[optB88-vdW] RuMoSi (space group F-43m, no. 216): cell volume V = 197.9 Å³, number of formula units Z = 4
[MACE-MPA-0 (machine-learned potential)] SnCdNa2S4 (space group I-4, no. 82): unit cell volume (Z = 2) = 442.7 Å³, volume per atom = 27.67 Å³
[DFT (r2SCAN)] ZnRuCo2C (space group P4/mmm, no. 123): unit cell volume (5 atoms) = 56.25 Å³, volume per atom = 11.25 Å³
[PET-MAD-S 1.6 (machine-learned potential)] TiAsSe (space group C2/m, no. 12): unit cell volume = 218.5 Å³, number of atoms in the cell = 12
[DFT-PBEsol] Nb4W3 (space group R-3m, no. 166): cell volume V (hexagonal axes, Z = 3) = 360.3 Å³, volume per atom = 17.16 Å³
[r2SCAN+U] CuSr2F6 (space group Pba2, no. 32): unit cell volume (36 atoms) = 538.6 Å³
[MACE-MPA-0 (machine-learned potential)] TiTe (space group Pnma, no. 62): conventional cell volume = 171.5 Å³, number of formula units Z = 4
[DFT (r2SCAN)] In6ScCa (space group P4/mmm, no. 123): unit-cell volume (8 atoms) = 193.0 Å³, volume per atom = 24.13 Å³
[DFT (r2SCAN)] SbGa3S4Te2 (space group Cm, no. 8): volume of the unit cell = 559.6 Å³, number of formula units Z = 2
[DFT-PBE] TiTaSi2 (space group Immm): cell volume (Z = 2) = 122.5 Å³
[rev-vdW-DF2] MoWS4 (space group Pmma, no. 51): cell volume V = 215.5 Å³, number of formula units Z = 2, volume per atom = 17.96 Å³
[r2SCAN+rVV10] BiSc2As (space group P63/mmc, no. 194): unit cell volume (Z = 2) = 187.8 Å³
[DFT (r2SCAN)] MnMgLiH6 (space group I-4m2, no. 119): unit cell volume (Z = 2) = 139.9 Å³
[DFT (r2SCAN)] Cs2Rb3Sr2Ta2O8F3 (space group P-1): unit cell volume (20 atoms) = 487.0 Å³
[DFT-PBEsol] Mo8Pd (space group I4/mmm): volume of the conventional unit cell = 276.1 Å³, number of formula units Z = 2, volume per atom = 15.34 Å³
[r2SCAN+rVV10] K2NaSbSeS3 (space group P21): cell volume (Z = 2) = 431.4 Å³
[SevenNet-l3i5 (machine-learned potential)] Cs2CaHgF6 (space group Fm-3m): volume of the conventional unit cell = 798.0 Å³, number of atoms in the cell = 40
[DFT-PBEsol] cubic NbScPb2O6 (space group Fm-3m, no. 225): volume of the conventional unit cell = 530.6 Å³, number of formula units Z = 4
[GFN1-xTB (tight binding)] Al3GaInAs5 (space group Imm2, no. 44): unit-cell volume = 456.0 Å³, number of formula units Z = 2
[DFT (LDA)] LuLaCa2 (space group P4mm, no. 99): volume of the unit cell (Z = 1) = 133.4 Å³
[hybrid DFT (HSE06)] Sr3CaCu2Sb2 (space group P-4m2): conventional cell volume (8 atoms) = 234.7 Å³, volume per atom = 29.34 Å³
[MEAM (force field)] L12 Pt3Ni: volume of the unit cell (Z = 1) = 56.32 Å³, volume per atom = 14.08 Å³
[r2SCAN+U] VTiO4 (space group P21/c, no. 14): unit-cell volume = 121.6 Å³, number of formula units Z = 2, volume per atom = 10.13 Å³
[PET-MAD-S 1.6 (machine-learned potential)] In2Al3P4Sb (space group Cm): unit cell volume (20 atoms) = 480.0 Å³, volume per atom = 24.00 Å³
[DFT-PBEsol] Rb2Sc2Bi2S (space group I4/mmm): volume of the unit cell = 449.3 Å³, number of atoms in the cell = 14, volume per atom = 32.09 Å³
[PET-OMAD-S (machine-learned potential)] Ga5N3S3 (space group Pmm2): volume of the unit cell (11 atoms) = 163.4 Å³
[PET-OMat-S (machine-learned potential)] Zr2Ti2Si3Ge (space group Pm): unit-cell volume (8 atoms) = 134.1 Å³
[DFT (r2SCAN)] TaPmCa2O6 (space group Pc, no. 7): volume of the conventional unit cell (Z = 2) = 266.6 Å³
[PET-OMat-S (machine-learned potential)] Fe3PtB4 (space group Imm2): cell volume V (Z = 2) = 140.0 Å³
[PET-OMAD-S+D3(BJ) (machine-learned potential)] AuCuI2 (space group P-4m2, no. 115): volume of the unit cell (4 atoms) = 112.7 Å³
[DFT (r2SCAN)] AlIn3O6 (space group Cmc21, no. 36): cell volume V = 479.6 Å³, number of formula units Z = 4, volume per atom = 11.99 Å³
[PET-OMat-S (machine-learned potential)] SiGe (space group C2/m): unit-cell volume = 527.0 Å³, number of atoms in the cell = 24